Simulation summary

At the r2SCAN+SOC level, hole-type charge carriers in Al4InSb5 (space group Imm2, no. 44) shows a maximum power factor divided by relaxation time at 300 K of 5.6 ×10¹⁰ W/(m K² s), a maximum power factor divided by relaxation time at 600 K of 15 ×10¹⁰ W/(m K² s) and a maximum power factor divided by relaxation time at 900 K of 26 ×10¹⁰ W/(m K² s). According to r2SCAN+rVV10 and r2SCAN, Al2AuAgTe4 (space group I-4, no. 82) has a frequency ω of the strongest infrared-active mode of 312 1/cm, an intensity of the strongest infrared line of 714 km/mol, a total intensity of the IR-active modes of 1735 km/mol and a largest ω_LO among the polar modes of 328 1/cm. According to TPSS, Pb2SnCd2Se5 (space group I4mm) has a N(E) within ~0.2 eV of E_F of 0.072 states/eV per atom. According to HSE06, a random alloy of CuIn0.625B0.375S2 (space group I-42d) has a calculated band gap including spin-orbit coupling of 1.83 eV. According to r2SCAN, VNb2C3 (space group C2/m, no. 12) has a maximum on-site magnetic moment of 0.70 μ_B, a saturation magnetization of 0.00 T, an abs((N_↑ − N_↓)/(N_↑ + N_↓)) at E_F of 0.00 % and an energy of the lowest non-ferromagnetic order relative to the ferromagnetic state of -21 meV per magnetic atom. According to PBEsol, spinel Cr2CuSe4 has an electron-phonon mass enhancement parameter λ of minority-spin carriers of 0.086 and a transport e-ph coupling strength of minority-spin electrons of 0.086. According to r2SCAN, Ag2CdTiTe4 (space group I-42m) has a calculated bandgap of 0.5 eV. At the r2SCAN level, the O_{S}–P_{S} complex in 2H-MoS2 shows a minimum energy found with respect to the nearest pair for charge -1 and defect–defect distance 4.44 Å of -0.06 eV and a minimum energy found with respect to the nearest pair for charge -1 and defect–defect distance 4.77 Å of -0.01 eV. At the r2SCAN+rVV10 level, Pb2KRbAs2 (space group P3m1, no. 156) shows a CBM effective mass of 0.27 m₀. According to r2SCAN+rVV10, GaScBa2S5 (space group Cmc2_1, no. 36) has a first moment of the normalized barium partial phonon density of states of 93 1/cm, a first moment of the normalized scandium partial phonon density of states of 207 1/cm, a first moment of the normalized gallium partial phonon density of states of 173 1/cm and a first moment of the normalized sulfur partial phonon density of states of 226 1/cm. According to optB88-vdW+U, CdCu2SiSSe3 (space group Cm, no. 8) (+1.6% uniaxial strain along [100]) has a mean atomic volume of 22 A^3/atom. At the r2SCAN level, Zn3Au (space group P6_3/mmc, no. 194) shows a 5d orbital population per Au atom (occupied states) of 9.7, an occupied Au 5d band center relative to the Fermi level of -5.61 eV, a 3d orbital population per Zn atom (occupied states) of 10 and an occupied Zn 3d band center relative to the Fermi level of -7.71 eV. According to r2SCAN+rVV10, ScZnRbSe3 (space group Cmcm, no. 63) has a CBM effective mass of 0.98 m₀. According to r2SCAN, CsPrC2O6 (space group P-1, no. 2) has a nearest-neighbour C–O distance of 1.27 angstrom, a nearest-neighbour Pr–O distance of 2.42 angstrom and a nearest-neighbour Cs–O distance of 2.99 angstrom. At the r2SCAN level, YLaGe2 (space group Pmc2_1, no. 26) shows an electronic density of states at the Fermi level N(E_F) of 0.54 per eV per atom. According to HISS, Pt5Ni2 (space group I4/mmm) (+1.5% uniaxial strain along [110], other dimensions held) (remark: doubtful: the cells may be in different spin or electronic states, so their differences needn't come from the stated change) has a net magnetic moment μ of 0.6 μ_B/atom.